DFT results

When an indium-on-nitrogen antisite defect in orthorhombic Mg2InPN4 (space group Pmn21) (4b position, fractional coordinates 0.21, 0.82, 0.1) is calculated with HSE06 (remark: further charges may be stable), the E(3+/4+) - E_VBM is 1.15 eV, the E_CBM - E(3+/4+) is 2.06 eV, the E(2+/3+) - E_VBM is 1.29 eV, the E_CBM - E(2+/3+) is 1.92 eV, the E(+/2+) - E_VBM is 2.31 eV and the E_CBM - E(+/2+) is 0.91 eV.
We ran r²SCAN on fluorine incorporated on the oxygen sublattice paired with an oxygen monovacancy in cubic Y2O3 (space group Ia-3) (remark: F_O–v_O(-1) has rearranged away from the named sites) and found that its E(-/0) - E_VBM is 4.46 eV and its E(2-/-) - E_VBM is 4.66 eV.
We ran HSE06 on carbon incorporated on the oxygen sublattice in monoclinic Ge(TeO3)2 (space group P21/c) (site multiplicity 4, Wyckoff letter e, coordinates 0.29 0.15 0.99) and found that its E(2+/4+) - E_VBM is 1.87 eV, its E_CBM - E(2+/4+) is 3.51 eV, its E(+/2+) - E_VBM is 2.90 eV, its E_CBM - E(+/2+) is 2.48 eV, its E(2-/-) - E_VBM is 3.21 eV and its E_CBM - E(2-/-) is 2.17 eV.
We ran r2SCAN with HSE06 band edges on chlorine incorporated on the sulfur sublattice in monoclinic Sr2P2S6 (space group P21/c) (site multiplicity 4, Wyckoff letter e, coordinates 0.36 0.5 0.26) (remark: further charges may be stable) and found that its E(0/+) - E_VBM is 2.09 eV, its E_CBM - E(0/+) is 2.18 eV, its E(-/0) - E_VBM is 2.14 eV and its E_CBM - E(-/0) is 2.13 eV.
When an interstitial hydrogen atom in rhombohedral HgGa4P4Se (space group R3m) is calculated with HSE06, the E(-/+) - E_VBM is 1.25 eV and the E_CBM - E(-/+) is 0.38 eV.
When lithium incorporated on the strontium sublattice in rhombohedral SrAl2Sb2O7 (space group R32) is calculated with DD-RSH-CAM (remark: further charges may be stable), the E(-/0) - E_VBM is 1.57 eV and the E_CBM - E(-/0) is 4.11 eV.
When La on Ca's site in CaAgSb (space group Pnma) is calculated with r2SCAN with HSE06 band edges (remark: further charges may be stable), the E(0/+) - E_VBM is 0.40 eV and the E_CBM - E(0/+) is 0.02 eV.
When As vacancy in InAl3As4 (space group P-43m) is calculated with HSE06 (remark: further charges may be stable), the E(+/3+) - E_VBM is 0.25 eV, the E_CBM - E(+/3+) is 1.93 eV, the E(-/+) - E_VBM is 1.30 eV, the E_CBM - E(-/+) is 0.88 eV, the E(2-/-) - E_VBM is 1.88 eV and the E_CBM - E(2-/-) is 0.30 eV.
We ran HSE06 on an interstitial fluorine atom in rhombohedral ZnInGaO4 (space group R3m) (remark: further charges may be stable) and found that its E(-/+) - E_VBM is 0.86 eV and its E_CBM - E(-/+) is 2.17 eV.
We ran DD-RSH-CAM on As vacancy in Sr3AlAs3 (space group Cmce) (site 16g at 0.16 0.2 0.62) (remark: further charges may be stable) and found that its E(2+/3+) - E_VBM is 0.24 eV, its E_CBM - E(2+/3+) is 1.50 eV, its E(+/2+) - E_VBM is 0.65 eV and its E_CBM - E(+/2+) is 1.09 eV.
When an oxygen monovacancy in o'-P2O5 (space group Pnma) (on the 8d position, fractional coordinates 0.13, 0.0, 0.29) is calculated with r2SCAN+rVV10 with HSE06 band edges, the E(0/2+) - E_VBM is 2.77 eV, the E_CBM - E(0/2+) is 4.67 eV, the E(-/0) - E_VBM is 5.12 eV, the E_CBM - E(-/0) is 2.31 eV, the E(2-/-) - E_VBM is 5.14 eV and the E_CBM - E(2-/-) is 2.30 eV.
We ran HSE06 on a magnesium monovacancy in orthorhombic MgHf2O5 (space group Cmcm) and found that its E(2-/-) - E_VBM is 1.76 eV and its E_CBM - E(2-/-) is 4.69 eV.
We ran HSE06 on calcium incorporated on the zirconium sublattice paired with magnesium incorporated on the zirconium sublattice in m-ZrO2 (remark: the host may rearrange around Ca_Zr–Mg_Zr(-2)) and found that its E(4-/2-) - E_VBM is 2.03 eV and its E_CBM - E(4-/2-) is 3.18 eV.
When chlorine incorporated on the oxygen sublattice in orthorhombic Mg3Nb2O8 (space group Cmce) (Wyck. 8f, x/a = 0, y/b = 0.0, z/c = 0.24) is calculated with r2SCAN with HSE06 band edges (remark: further charges may be stable), the E(0/+) - E_VBM is 4.75 eV.
We ran r2SCAN with HSE06 band edges on a bismuth monovacancy in monoclinic Cs5BiMo4O16 (space group C2/c) (remark: further charges may be stable) and found that its E(0/+) - E_VBM is 1.75 eV, its E_CBM - E(0/+) is 3.12 eV, its E(-/0) - E_VBM is 1.90 eV, its E_CBM - E(-/0) is 2.97 eV, its E(2-/-) - E_VBM is 1.96 eV and its E_CBM - E(2-/-) is 2.91 eV.
We ran DD-RSH-CAM on Ti on Nb's site in Ca3Al3NbSi2O14 (space group P321) (remark: further charges may be stable) and found that its E(-/0) - E_VBM is 2.71 eV and its E_CBM - E(-/0) is 4.97 eV.
We ran HSE06 on Mo on In's site in bixbyite In2O3 (space group Ia-3) and found that its E(2+/3+) - E_VBM is 1.62 eV, its E_CBM - E(2+/3+) is 0.99 eV, its E(+/2+) - E_VBM is 2.31 eV and its E_CBM - E(+/2+) is 0.29 eV.
We ran HSE06 on the oxygen self-interstitial in orthorhombic TiSn7O16 (space group Immm) (remark: further charges may be stable) and found that its E(2-/0) - E_VBM is 3.23 eV and its E_CBM - E(2-/0) is 0.16 eV.
We ran HSE06 on nitrogen incorporated on the oxygen sublattice in trigonal BiGaTeO6 (space group P312) and found that its E(-/0) - E_VBM is 1.12 eV and its E_CBM - E(-/0) is 2.47 eV.
When an arsenic-on-gallium antisite defect paired with tellurium incorporated on the arsenic sublattice in cubic GaAs is calculated with HSE06, the E(0/+) - E_VBM is 1.34 eV and the E_CBM - E(0/+) is 0.01 eV.
We ran HSE06 on Hf on La's site next to interstitial O in hexagonal La2O3 (space group P-3m1) (remark: the host may rearrange around Hf_La–O_i(-3)) and found that its E(3-/-) - E_VBM is 5.14 eV and its E_CBM - E(3-/-) is 0.17 eV.
When an antimony-on-neodymium antisite defect in rhombohedral Ba2NdSbO6 (space group R-3) is calculated with HSE06 (remark: 4f levels left out), the E(0/2+) - E_VBM is 2.87 eV, the E_CBM - E(0/2+) is 2.86 eV, the E(2-/0) - E_VBM is 4.36 eV, the E_CBM - E(2-/0) is 1.36 eV, the E(4-/2-) - E_VBM is 4.43 eV and the E_CBM - E(4-/2-) is 1.30 eV.
When lanthanum incorporated on the calcium sublattice in orthorhombic BaCaMgAsP (space group Cmc21) is calculated with DD-RSH-CAM (remark: further charges may be stable), the E(0/+) - E_VBM is 1.45 eV and the E_CBM - E(0/+) is 0.02 eV.
When an oxygen-on-fluorine antisite defect in monoclinic Pb2(SO4)F2 (space group C2/c) is calculated with HSE06, the E(-/+) - E_VBM is 0.74 eV and the E_CBM - E(-/+) is 4.31 eV.
When an interstitial hydrogen atom in tetragonal ordered In0.5Al0.5Sb (space group I-42d) is calculated with r2SCAN+rVV10 with HSE06 band edges, the E(-/+) - E_VBM is 0.51 eV and the E_CBM - E(-/+) is 0.82 eV.
We ran r²SCAN on Sn on Hf's site next to interstitial Cu in monoclinic HfO2 (space group P21/c) (remark: some electrons of Sn_Hf–Cu_i(-3) may be the host's own; the host may rearrange around Sn_Hf–Cu_i(-3)) and found that its E(3-/-) - E_VBM is 4.37 eV.
We ran HSE06 on La on Sr's site in SrLaInO4 (space group Pca21) and found that its E(-/+) - E_VBM is 4.15 eV and its E_CBM - E(-/+) is 0.15 eV.
When an oxygen monovacancy in monoclinic Y4Al2O9 (space group P21/c) (site multiplicity 4, Wyckoff letter e, coordinates 0.32 0.72 0.38) is calculated with DD-RSH-CAM (remark: further charges may be stable), the E(0/2+) - E_VBM is 5.05 eV and the E_CBM - E(0/2+) is 2.70 eV.
We ran r2SCAN with HSE06 band edges on C on As's site in Ga5As3S3 (space group Pmm2) (site 1c at 0.5 0 0.26) and found that its E(-/0) - E_VBM is 0.03 eV and its E_CBM - E(-/0) is 1.68 eV.
We ran r2SCAN with HSE06 band edges on a beryllium monovacancy in tetragonal ordered BeTe0.5Se0.5 (space group I-42d) (remark: further charges may be stable) and found that its E(2-/-) - E_VBM is 1.44 eV and its E_CBM - E(2-/-) is 1.52 eV.
When an interstitial hydrogen atom in trigonal AlGeO3 (space group P-31m) is calculated with DD-RSH-CAM, the E(-/+) - E_VBM is 4.91 eV and the E_CBM - E(-/+) is 1.95 eV.
We ran DD-RSH-CAM on an oxygen monovacancy in tetragonal perovskite SrZrO3 (crystallographic site 4a located at 0, 0, 0.25) (remark: further charges may be stable; The perfect crystal gains by a distortion that a defect or a carrier set off in another calculation, so it is probably unstable at 0 K, and these numbers are for the undistorted form) and found that its E(+/2+) - E_VBM is 4.48 eV, its E_CBM - E(+/2+) is 2.01 eV, its E(0/+) - E_VBM is 5.09 eV and its E_CBM - E(0/+) is 1.39 eV.